DFT results

| Compound | Space group | Case | Functional | Remark | Result |
|---|---|---|---|---|---|
| V3As2O9 | P4bm | - | r2SCAN+U+rVV10 | - | max. atomic-sphere spin moment m_s 0.72 μB; energy of the lowest competing magnetic order relative to the lowest altermagnetic order -1.5 meV per magnetic atom |
| K2MnBr4Cl2 | C2/m | - | r2SCAN+U+rVV10 | - | volume per atom 27.6 A^3/atom |
| Sr2GaOsO6 | R-3 | - | hybrid DFT (HSE06) | - | theoretical minimum vertical gap between the valence and conduction bands 1.71 eV; ρ_calc 7.40 g cm⁻³ |
| ZnHgTe2 | P3m1, no. 156 | -3% biaxial strain in the (11-20) plane | DFT (r2SCAN) | - | unit-cell edge length a 4.404 Å; unit-cell parameter c 14.35 Å; ρ_calc 6.968 g cm⁻³; average nearest-neighbor distance ⟨d_NN⟩ 2.679 Å; min. Hg–1NN distance 2.766 Å; largest Hg–ligand distance in the first coordination shell 2.796 Å |
| CrNi12Sb3 | P4/mmm, no. 123 | - | DFT (r2SCAN) | - | plasma frequency 2.45 eV; rms electron group velocity at E_F 2.06 ×10⁵ m/s; ρλ 18.9 ×10⁻¹⁶ Ω m²; ħω_p,min 2.05 eV; largest principal plasma frequency 2.62 eV; product of bulk resistivity and mean free path (ρ_0λ) along the optimal axis 15.9 ×10⁻¹⁶ Ω m² |
| In(NH3)2F3 | C2/m | - | r2SCAN+rVV10 | - | electron effective mass 0.49 mₑ |
| polar orthorhombic ZrO2 | - | H-on-O substitution (H_O), site 4a at 0.13 0.43 0.36 | r2SCAN with HSE06 band edges | further charges may be stable | unpaired-spin count for q = +1 0.00; unpaired-spin count for q = 0 1; unpaired-spin count for q = -1 0.00 |
| BaSi2O5 | Pnma | - | hybrid DFT (HSE06) | - | ε_∞ 2.54 |
| huntite CaMg3(CO3)4 | - | Ca vacancy defect (v_Ca), in the growth that favours it most | r2SCAN with HSE06 band edges | further charges may be stable | formation energy at the VBM for charge state +2 4.69 eV; formation energy at the VBM for charge state -1 4.36 eV; formation energy at the VBM for charge state -2 6.85 eV |
| LiV2Co2Pd7 | P4/mmm, no. 123 | double counting: fixed, bands: r2scan, kelvin: 600 | r2SCAN+DMFT at 600 K with a fixed double counting | - | DMFT magnetic-ion character of the band-edge states (lesser of the two edge values, 0 if there is no gap or a broad band defines it) 0.00 % |
| InAs/InGaSb (In fraction 0.0625) heterostructure, pseudomorphic on InAs(001) | - | - | HSE06 + SOC | - | conduction band offset ΔE_c (positive if lower in InAs) 0.842 eV; valence band offset ΔE_v (positive if lower in In0.0625Ga0.9375Sb) -0.626 eV; theoretical band gap of InAs 0.300 eV; theoretical band gap of In0.0625Ga0.9375Sb 0.516 eV |
| dysprosium gallium garnet (Dy3Ga5O12) | - | - | hybrid DFT (HSE06) | 4f levels left out | theoretical energy gap 5.29 eV |
| V2RhIr | Cmmm, no. 65 | - | DFT (r2SCAN) | The state that began with all its spins parallel has lost its moments, and lies 8.2 meV per spin above this order in r2SCAN, which is far less than parallel spins do in the model. So its spins don't follow the model, and none of these values can be relied on | magnetic transition temperature (MFA) 146 K; width of the magnon spectrum 233 meV |
| Ba2RhZn3Ge4 | P-4m2 | - | DFT (r2SCAN) | - | Im ε_inter at ħω = 0.5 eV 50; Im ε_inter at ħω = 0.75 eV 51; Im ε_inter at ħω = 1 eV 36; Im ε_inter at ħω = 1.25 eV 18; Im ε_inter at ħω = 1.5 eV 19; Im ε_inter at ħω = 2 eV 15 |
| LaRh6Ge4 | P-6m2 | - | DFT (r2SCAN) | - | electron-phonon coupling strength 0.25; partial λ of the lowest three phonon branches relative to λ_tot 13 %; superconducting transition temperature 0.00 K; anisotropic superconducting transition temperature 0.00 K; phonon-enhanced Sommerfeld coefficient 12 mJ/(K² mol of formula units); DOS at E_F summed over both spin channels 0.36 per eV per atom |
| Cd8Te7Se | F-43m | interstitial H, in the growth that favours it most | r2SCAN+rVV10 with HSE06 band edges | - | formation energy at the VBM for charge state +1 0.97 eV; formation energy at the VBM for charge state -1 3.17 eV |